TlCuSbSe3 (P21/m) | r2SCAN+rVV10 | mean Bader charge (Tl): 0.57 e | mean Bader charge (Cu): 0.39 e | mean Bader charge (Sb): 1.08 e | mean Bader charge (Se): -0.68 e
FeCo₃ (P4/nmm) | r2SCAN | interband ε2 (3 eV): 19 | interband ε2 (5 eV): 4.4
Al₂O₃–SiO₂–TiO₂ glass (46 mol% Al₂O₃, 46.7 mol% SiO₂, 7.3 mol% TiO₂) | r2SCAN+rVV10 (remark: a learned potential made the glass) | harmonic heat capacity (500 K): 0.986 J/(g K) | harmonic heat capacity (600 K): 1.04 J/(g K)
Zr₆MnSe₂ (P-62m), (10-10) surface plane, top layer Zr, then Se, Zr and Zr₂Mn | r2SCAN | outer atoms move out from slab middle (Zr): -0.32 Å
VP4O12 (C2/c) | r2SCAN+U | distance to the next valence band of its spin: 0.59 eV
ordered Ba₀.₅Sr₀.₅Sn₀.₅Ge₀.₅ (Amm2) | r2SCAN | states at the Fermi level: 0.29 per eV per atom
InTiSe₂ (R3m) | r2SCAN | resistivity times mean free path along worst axis: 76.1 ×10⁻¹⁶ Ω m²
Sc₃ZrSn (P2₁/m) | r2SCAN | elastic constant (C11): 118 GPa | elastic constant (C12): 54.8 GPa | elastic constant (C13): 49.6 GPa | elastic constant (C22): 134 GPa | elastic constant (C23): 44.4 GPa | elastic constant (C33): 132 GPa
AlSb(110) covered by ErSb | r2SCAN | interface energy: 0.439 J/m²
MgCdTe2 (R3m), Te on Cd's site | r2SCAN+rVV10 with HSE06 band edges (remark: further charges may be stable) | transition level above valence band (+2/+1): 0.24 eV | transition level below conduction band (+2/+1): 1.97 eV | transition level above valence band (+1/0): 0.64 eV | transition level below conduction band (+1/0): 1.57 eV | transition level above valence band (0/-2): 1.53 eV | transition level below conduction band (0/-2): 0.69 eV
Ba3Si2B6O16 (P-1) | r2SCAN | rms displacement at 298 K (Ba, a): 0.085 Å | rms displacement at 298 K (Ba, b): 0.085 Å | rms displacement at 298 K (Ba, c): 0.081 Å | rms displacement at 298 K (Si, a): 0.060 Å | rms displacement at 298 K (Si, b): 0.074 Å | rms displacement at 298 K (Si, c): 0.063 Å
BaCaZnSb₂ (Cmc2₁) | r2SCAN + spin-orbit coupling (remark: The undoped crystal's own electrons and holes change the coefficient by 10 μV/K or more up to 10¹⁸ per cm³ at 300 K, up to 10¹⁹ at 600 K and up to 10¹⁹ at 900 K, and the second set's often at heavier doping and lower temperature too. Those values, of which some even have their sign reversed, hang on the gap, and on giving electrons and holes the same relaxation time. r2SCAN usually makes a gap too narrow. HSE06 gives these bands a gap of 0.36 eV) | undoped Seebeck coefficient with scattering by density of states (600 K): -62 μV/K | undoped Seebeck coefficient with scattering by density of states (900 K): -72 μV/K
Mg₂Hf₂Zr (I4/mmm) | r2SCAN+SOC | density of states within about 0.4 eV of the Fermi level: 0.707 states/eV per atom
Pr6Fe13Tl (I4/mcm) | r2SCAN | mean Bader charge (Pr): 1.05 e | mean Bader charge (Fe): -0.33 e | mean Bader charge (Tl): -2.03 e
Sb₃₄P₁₄Te₅₂ glass (at.%) | r2SCAN+rVV10 (remark: a learned potential made the glass; its conductivities tend to be high) | Cahill-Pohl minimum thermal conductivity at 300 K: 0.25 W/(m K) | Cahill-Pohl minimum thermal conductivity at high temperature: 0.25 W/(m K) | longitudinal speed of sound: 2.27 km/s | transverse speed of sound: 1.21 km/s
Cs₂RbMg₃H₉ (R-3m) | r2SCAN | mean electron mass: 0.41 m_e